HfRbFrF6 in P3m1 | r²SCAN | cell volume (Z = 1) 172.3 Å³